At the r2SCAN level, V3W3Si2 in R32 shows a resistivity times mean free path along worst axis of 18.3 ×10⁻¹⁶ Ω m².
At the r2SCAN level, ScAgAu2Al2 in P-3m1 shows a resistivity times mean free path along worst axis of 12.0 ×10⁻¹⁶ Ω m².
At the r2SCAN level, Zn6AgTi5 in Immm shows a resistivity times mean free path along worst axis of 52.9 ×10⁻¹⁶ Ω m².
At the r2SCAN level, Sc3Cu2Ge4 in C2/m shows a resistivity times mean free path along worst axis of 34.1 ×10⁻¹⁶ Ω m².
At the r²SCAN+rVV10 level, SnCuBiTe3 in P21/m shows a resistivity times mean free path along worst axis of 337 ×10⁻¹⁶ Ω m².
According to r²SCAN+U, Mn8Ca6Sr2O23 in Pmm2 has a resistivity times mean free path along worst axis of 191 ×10⁻¹⁶ Ω m² and a spin polarisation of current of 100 %.
At the r²SCAN+rVV10 level, TaNiTe2 in P21/c shows a resistivity times mean free path along worst axis of 84.4 ×10⁻¹⁶ Ω m².
According to r2SCAN, Zn3Ag2Gd in P6/mmm has a resistivity times mean free path along worst axis of 16.7 ×10⁻¹⁶ Ω m².
At the r²SCAN+rVV10 level, Ca3P in Pnma shows a resistivity times mean free path along worst axis of 217 ×10⁻¹⁶ Ω m² and a spin polarisation of current of 90 %.
According to r2SCAN, Ir6MoTa in P4/mmm has a resistivity times mean free path along worst axis of 11.4 ×10⁻¹⁶ Ω m².
According to r2SCAN, CuRhY in P-6m2 has a resistivity times mean free path along worst axis of 19.2 ×10⁻¹⁶ Ω m².
According to r2SCAN, MgSc2Y in P4mm has a resistivity times mean free path along worst axis of 39.4 ×10⁻¹⁶ Ω m² and a spin polarisation of current of 25 %.
At the r2SCAN level, AlPdMg in Pnma shows a resistivity times mean free path along worst axis of 17.9 ×10⁻¹⁶ Ω m².
At the r2SCAN level, RhCrCaP2 in I-4m2 shows a resistivity times mean free path along worst axis of 62.6 ×10⁻¹⁶ Ω m².
According to r2SCAN, Cr3C2 in Pnma has a resistivity times mean free path along worst axis of 60.1 ×10⁻¹⁶ Ω m².
According to r2SCAN, Al5MgY6 in Cmmm has a resistivity times mean free path along worst axis of 34.5 ×10⁻¹⁶ Ω m².
According to r2SCAN, Pb3Cd3Y2 in Pmmm has a resistivity times mean free path along worst axis of 15.4 ×10⁻¹⁶ Ω m².
According to r2SCAN, Zr3Ge in P42/n has a resistivity times mean free path along worst axis of 39.0 ×10⁻¹⁶ Ω m².
At the r2SCAN level, CaIrZnAl in Amm2 shows a resistivity times mean free path along worst axis of 53.6 ×10⁻¹⁶ Ω m².
According to r2SCAN, Sc5PSe5 in C2/m has a resistivity times mean free path along worst axis of 31.3 ×10⁻¹⁶ Ω m².
At the r²SCAN+rVV10 level, TaHfTe4 in C2/m shows a resistivity times mean free path along worst axis of 126 ×10⁻¹⁶ Ω m².
According to r²SCAN+rVV10, Pd2MnTe6 in C2/m has a resistivity times mean free path along worst axis of 34.7 ×10⁻¹⁶ Ω m² and a spin polarisation of current of 52 %.
At the r2SCAN level, ZnAuMg in I4mm shows a resistivity times mean free path along worst axis of 10.4 ×10⁻¹⁶ Ω m².
According to r²SCAN+U+rVV10, Mn2CuKBr8 in P-3 has a resistivity times mean free path along worst axis of 470 ×10⁻¹⁶ Ω m² and a spin polarisation of current of 100 %.